Calculated properties

According to MACE-MPA-0 (machine-learned potential), intermetallic Fe₉Co₇ (Pm3̄m) has a unit-cell volume of 186.9 Å³, a number of formula units Z of 1 and a volume per atom of 11.68 Å³.
According to HSE, cesium metaphosphate (CsPO₃) (Immm) has a unit cell volume of 457.7 Å³, a number of formula units Z of 4 and a volume per atom of 22.88 Å³.
According to r²SCAN, LuTi2O5Br (Cm) has a unit cell volume of 244.6 Å³ and a number of atoms in the cell of 18.
At the r2SCAN+rVV10 level, NaBaH3 (Pm-3m) shows a cell volume V (5 atoms) of 75.45 Å³.
At the r²SCAN level, silver tetraiodomercurate (Ag₂HgI₄) (I4̄2m) shows a volume of the conventional unit cell of 539.1 Å³ and a number of atoms in the cell of 14.
According to PET-OMAD-S (machine-learned potential), WAl5 (P6322) has a volume of the conventional unit cell (Z = 2) of 181.4 Å³.
At the r²SCAN level, TeO3 (Pnma) shows a cell volume V (Z = 4) of 188.8 Å³.
At the HSE level, Ga₂N₂OSZn₂ (Pm) shows a volume of the unit cell (Z = 1) of 107.8 Å³.
According to r²SCAN, Sc3ReO (C2/m) has a unit cell volume (Z = 4) of 324.2 Å³.
According to r²SCAN, silver gold oxide (AgAuO₂) (I4₁22) has a unit cell volume (Z = 4) of 238.4 Å³.
According to r²SCAN, CaNiN (P42/mmc) has a unit cell volume of 87.48 Å³ and a number of formula units Z of 2.
At the r2SCAN+rVV10 level, potassium silver indium phosphide (K₂AgInP₂) (Ibam) shows a cell volume V of 645.8 Å³, a number of formula units Z of 4 and a volume per atom of 26.91 Å³.